Q: What does r²SCAN with HSE06 band edges give for Hᵢ in monoclinic Ba₂TiO₄?
A: The transition level ε(1-/1+) measured from the VBM is 3.81 eV and the transition level ε(1-/1+) measured down from the CBM is 1.93 eV.

Q: What does r2SCAN give for monoclinic PdGaTeO₆ [C2/c]?
A: The cv at 298 K is 0.411 J g⁻¹ K⁻¹.

Task: estimate the HSE06 result for monoclinic Na₃Tl(PO₄)₂ [C2/m].
Answer: calculated bandgap 3.61 eV

Task: estimate the r2SCAN result for orthorhombic NaCuHfS₃ [Cmcm].
Answer: absolute value of the nuclear quadrupole coupling constant of copper 3.41 MHz, frequency of the uppermost Cu NQR line 1.72 MHz, Hf-site Vzz 10.5 ×10²¹ V/m², asymmetry parameter of the electric field gradient at Hf 0.05, absolute value of the nuclear quadrupole coupling constant of hafnium 857 MHz and frequency of the uppermost Hf NQR line 184 MHz

Q: What does HSE06+BSE give for BBr3 [P63/m]?
A: The exciton binding energy (lowest direct state) is 2.878 eV and the first bright exciton energy EX is 3.938 eV.

Q: What does r²SCAN+SOC give for holes in cubic ZnSc₂S₄ [Fd3̄m] (remark: The undoped crystal's own electrons and holes change the coefficient by 10 μV/K or more up to 10¹⁸ per cm³ at 900 K, and the second set's often at heavier doping and lower temperature too. Those values hang on the gap, and on giving electrons and holes the same relaxation time. r2SCAN usually makes a gap too narrow. HSE06 gives these bands a gap of 1.53 eV)?
A: The highest power factor normalised by the relaxation time at room temperature is 11 ×10¹⁰ W/(m K² s), the highest power factor normalised by the relaxation time at 600 K is 32 ×10¹⁰ W/(m K² s) and the highest power factor normalised by the relaxation time at 900 K is 55 ×10¹⁰ W/(m K² s).

Task: estimate the r²SCAN+rVV10 result for the (100) surface of Ba3AlO [Pm-3m] (ending in BaAl over Ba2O and, on the other side, ending in Ba2O over BaAl).
Answer: mean surface energy γ 0.56 J m-2 and mean direction-averaged surface stress (tensile positive) 0.7 N/m

Task: estimate the r²SCAN with HSE06 band edges result for O(F) in cubic KY₃F₁₀ [Fm3̄m] (site 32f at 0.39 0.39 0.39).
Answer: PL FWHM (300 K, electron capture, initial charge 0) 0.80 eV

Task: estimate the r2SCAN result for tetragonal BaCa₄Mg [P4/mmm].
Answer: real part of the dielectric function at 633 nm -8.2 and imaginary part of the dielectric function at 633 nm 6.3

Task: estimate the r²SCAN+rVV10 result for cubic V₃Re₄Co [Im3̄m] (partner: MgO(001)).
Answer: work of adhesion to the MgO(001) surface from r2SCAN with the rVV10 van der Waals correction 2.64 J m-2 and wetting ratio Wad/2γ with MgO(001) (r²SCAN+rVV10) 0.34

Task: estimate the r²SCAN+rVV10 result for P3̄m1 SiTe₂(101̄0) on F4̄3m CdSe(110).
Answer: shortest nearest-neighbour distance across the interface 2.88 Å and interface dipole -0.47 eV

Q: What does HSE06+SOC give for holes in trigonal MgAl₂H₈ [P3̄m1]?
A: The 600 K Seebeck coefficient when doped to 1e+18 carriers per cubic centimeter is 782 μV K⁻¹, the 600 K Seebeck coefficient when doped to 1e+19 carriers per cubic centimeter is 584 μV K⁻¹, the 600 K Seebeck coefficient when doped to 1e+20 carriers per cubic centimeter is 386 μV K⁻¹ and the 600 K Seebeck coefficient when doped to 1e+21 carriers per cubic centimeter is 198 μV K⁻¹.